Q: What does MACE-MPA-0 (machine-learned potential) give for GePtO₄ (Cmmm)?
A: The G_Hill is 77.92 GPa, the VRH-averaged elastic modulus E is 203.9 GPa, the Poisson's ratio from the Hill-averaged bulk and shear moduli is 0.308, the v_L (polycrystal) is 5.718 km s⁻¹, the isotropic aggregate V_S is 3.010 km s⁻¹ and the Debye characteristic temperature from elastic data is 455.1 K.

Task: estimate the PET-OMat-S (machine-learned potential) result for NbIr2Co (P4/mmm).
Answer: G_Hill 161.9 GPa, VRH-averaged elastic modulus E 404.0 GPa, energy relative to the Cmcm phase 20.00 meV per atom, Poisson's ratio from the Hill-averaged bulk and shear moduli 0.247, v_L (polycrystal) 5.556 km s⁻¹ and isotropic aggregate V_S 3.219 km s⁻¹

Q: What does PET-MAD-S 1.6 (machine-learned potential) give for Mg2InN (P63/mmc)?
A: The G_Hill is 40.05 GPa, the VRH-averaged elastic modulus E is 100.2 GPa, the single-crystal elastic constant C11 is 170.5 GPa, the single-crystal elastic constant C12 is 47.63 GPa, the single-crystal elastic constant C13 is 14.53 GPa and the single-crystal elastic constant C33 is 123.3 GPa.

Q: What does PET-OMat-S (machine-learned potential) give for Mo₃Fe (Pm3̄n)?
A: The G_Hill is 98.25 GPa, the VRH-averaged elastic modulus E is 252.2 GPa, the single-crystal elastic constant C11 is 392.1 GPa, the single-crystal elastic constant C12 is 95.28 GPa, the single-crystal elastic constant C44 is 74.12 GPa and the Poisson's ratio from the Hill-averaged bulk and shear moduli is 0.284.

Q: What does PET-OMat-S (machine-learned potential) give for RhPd₈ (I4/mmm)?
A: The G_Hill is 48.80 GPa, the VRH-averaged elastic modulus E is 132.8 GPa, the single-crystal elastic constant C11 is 243.2 GPa, the single-crystal elastic constant C12 is 92.94 GPa, the single-crystal elastic constant C13 is 141.3 GPa and the single-crystal elastic constant C33 is 193.2 GPa.

Task: estimate the PET-OMAD-S (machine-learned potential) result for CaIrGaSi (R3m).
Answer: G_Hill 26.88 GPa, VRH-averaged elastic modulus E 73.02 GPa, single-crystal elastic constant C11 161.3 GPa, single-crystal elastic constant C12 114.5 GPa, single-crystal elastic constant C13 58.70 GPa and single-crystal elastic constant C33 79.79 GPa

Task: estimate the PET-OMat-S (machine-learned potential) result for Ga₄SbP₃ (P6₃mc).
Answer: G_Hill 41.17 GPa, VRH-averaged elastic modulus E 101.6 GPa, single-crystal elastic constant C11 122.3 GPa, single-crystal elastic constant C12 41.48 GPa, single-crystal elastic constant C13 24.46 GPa and single-crystal elastic constant C33 146.9 GPa

Task: estimate the PBEsol result for In₅GaSb₆ (C222).
Answer: G_Hill 21.49 GPa, VRH-averaged elastic modulus E 55.44 GPa, Poisson's ratio from the Hill-averaged bulk and shear moduli 0.290, empirically estimated Vickers hardness 3.245 GPa, v_L (polycrystal) 3.581 km s⁻¹ and isotropic aggregate V_S 1.948 km s⁻¹

Q: What does SevenNet-l3i5 (machine-learned potential) give for Na₂BeGeP₂ (P3m1)?
A: The G_Hill is 19.39 GPa, the VRH-averaged elastic modulus E is 50.59 GPa, the single-crystal elastic constant C11 is 122.1 GPa, the single-crystal elastic constant C12 is 44.36 GPa, the single-crystal elastic constant C13 is 13.37 GPa and the single-crystal elastic constant C33 is 50.92 GPa.

Task: estimate the PET-MAD-S 1.6 (machine-learned potential) result for Cd₂Zn₃Se₂Te₃ (R3m).
Answer: G_Hill 20.13 GPa, VRH-averaged elastic modulus E 52.68 GPa, single-crystal elastic constant C11 75.16 GPa, single-crystal elastic constant C12 30.90 GPa, single-crystal elastic constant C13 28.10 GPa and single-crystal elastic constant C33 89.63 GPa

Task: estimate the SevenNet-0 (machine-learned potential) result for scandium oxyfluoride (R3̄m).
Answer: G_Hill 58.48 GPa, VRH-averaged elastic modulus E 152.5 GPa, single-crystal elastic constant C11 231.7 GPa, single-crystal elastic constant C12 98.78 GPa, single-crystal elastic constant C13 104.0 GPa and single-crystal elastic constant C33 134.5 GPa

Task: estimate the PET-MAD-S 1.6 (machine-learned potential) result for Hg₄SSeTe₂ (P3m1).
Answer: G_Hill 11.61 GPa, VRH-averaged elastic modulus E 31.89 GPa, single-crystal elastic constant C11 57.27 GPa, single-crystal elastic constant C12 35.48 GPa, single-crystal elastic constant C13 30.85 GPa and single-crystal elastic constant C33 70.60 GPa

Task: estimate the EAM (force field) result for Ti3MoAl2 (P-3m1).
Answer: G_Hill 30.73 GPa, VRH-averaged elastic modulus E 83.89 GPa, single-crystal elastic constant C11 165.7 GPa, single-crystal elastic constant C12 79.53 GPa, single-crystal elastic constant C13 64.55 GPa and single-crystal elastic constant C33 184.5 GPa

Task: estimate the PET-OMat-S (machine-learned potential) result for Sm₆Zn₂CuAl₃ (Cmmm).
Answer: G_Hill 23.76 GPa, VRH-averaged elastic modulus E 62.45 GPa, maximum zone-centre phonon frequency ω_max of the modelled cell 238.8 cm^-1, enthalpy of mixing ΔH_mix from the P4/mmm end members Sm₂ZnAl and Sm₂CuAl 3.588 meV per atom, Poisson's ratio from the Hill-averaged bulk and shear moduli 0.314 and v_L (polycrystal) 3.609 km s⁻¹

Q: What does r2SCAN give for Na2ThF6 (Immm)?
A: The G_Hill is 22.94 GPa, the VRH-averaged elastic modulus E is 59.58 GPa, the Poisson's ratio from the Hill-averaged bulk and shear moduli is 0.299, the v_L (polycrystal) is 3.978 km s⁻¹ and the isotropic aggregate V_S is 2.131 km s⁻¹.

Q: What does Stillinger-Weber (force field) give for Cd₆S₅Se (R3m)?
A: The G_Hill is 39.60 GPa, the VRH-averaged elastic modulus E is 97.31 GPa, the single-crystal elastic constant C11 is 114.7 GPa, the single-crystal elastic constant C12 is 34.44 GPa, the single-crystal elastic constant C13 is 30.10 GPa and the single-crystal elastic constant C33 is 119.1 GPa.

Q: What does PET-OMAD-S (machine-learned potential) give for Ti₂Ta₅Nb (I4/mmm)?
A: The G_Hill is 23.67 GPa, the VRH-averaged elastic modulus E is 67.52 GPa, the single-crystal elastic constant C11 is 175.4 GPa, the single-crystal elastic constant C12 is 142.7 GPa, the single-crystal elastic constant C13 is 139.5 GPa and the single-crystal elastic constant C33 is 179.4 GPa.

Task: estimate the EAM (force field) result for TiNi₂Pt₂ (P2/c) (SL with (m, n) = (2, 2)).
Answer: G_Hill 51.07 GPa, VRH-averaged elastic modulus E 140.6 GPa, Poisson's ratio from the Hill-averaged bulk and shear moduli 0.376, v_L (polycrystal) 4.355 km s⁻¹, isotropic aggregate V_S 1.940 km s⁻¹ and Debye characteristic temperature from elastic data 273.1 K

Q: What does PET-OMat-S (machine-learned potential) give for CuZnAs (P6₃mc)?
A: The G_Hill is 25.06 GPa, the VRH-averaged elastic modulus E is 67.11 GPa, the single-crystal elastic constant C11 is 145.2 GPa, the single-crystal elastic constant C12 is 67.18 GPa, the single-crystal elastic constant C13 is 38.82 GPa and the single-crystal elastic constant C33 is 82.69 GPa.

Q: What does PET-OMat-S (machine-learned potential) give for Zr₃GaN (Cmcm)?
A: The G_Hill is 81.03 GPa, the VRH-averaged elastic modulus E is 202.8 GPa, the Poisson's ratio from the Hill-averaged bulk and shear moduli is 0.251, the v_L (polycrystal) is 5.953 km s⁻¹, the isotropic aggregate V_S is 3.432 km s⁻¹ and the Debye characteristic temperature from elastic data is 439.0 K.

Q: What does MACE-MPA-0 (machine-learned potential) give for Pt₂SnGeO₂ (Pc) (SL with (m, n) = (1, 1))?
A: The G_Hill is 40.86 GPa, the VRH-averaged elastic modulus E is 110.0 GPa, the maximum zone-centre phonon frequency ω_max of the modelled cell is 474.2 cm^-1, the Poisson's ratio from the Hill-averaged bulk and shear moduli is 0.346, the v_L (polycrystal) is 4.016 km s⁻¹ and the isotropic aggregate V_S is 1.947 km s⁻¹.

Task: estimate the PET-MAD-S 1.6 (machine-learned potential) result for Sc₃Sb₂Te (C2/m).
Answer: G_Hill 37.38 GPa, VRH-averaged elastic modulus E 93.65 GPa, Poisson's ratio from the Hill-averaged bulk and shear moduli 0.253, v_L (polycrystal) 4.547 km s⁻¹, isotropic aggregate V_S 2.616 km s⁻¹ and Debye characteristic temperature from elastic data 293.4 K

Q: What does PET-OMAD-S (machine-learned potential) give for Zr₂Ta₂Rh (I4/mmm)?
A: The G_Hill is 45.47 GPa, the VRH-averaged elastic modulus E is 123.7 GPa, the single-crystal elastic constant C11 is 197.2 GPa, the single-crystal elastic constant C12 is 129.1 GPa, the single-crystal elastic constant C13 is 117.9 GPa and the single-crystal elastic constant C33 is 206.2 GPa.

Q: What does PBEsol give for LuNbO4 (P2/c)?
A: The G_Hill is 68.50 GPa, the VRH-averaged elastic modulus E is 180.4 GPa, the Poisson's ratio from the Hill-averaged bulk and shear moduli is 0.317, the v_L (polycrystal) is 5.695 km s⁻¹ and the isotropic aggregate V_S is 2.950 km s⁻¹.